- Co2N (space group P-31m): PET-OMat-S (machine-learned potential) cell volume (9 atoms) 81.07 Å³
- TiPtO4 (titanium platinum oxide) (space group I41md, No. 109): DFT (r2SCAN) cell volume 256.9 Å³, number of formula units Z 4
- ThGaBi (space group Cmcm): r²SCAN+rVV10 cell volume (12 atoms) 324.6 Å³
- B1 vanadium carbide: GFN1-xTB (tight binding) cell volume (8 atoms) 70.08 Å³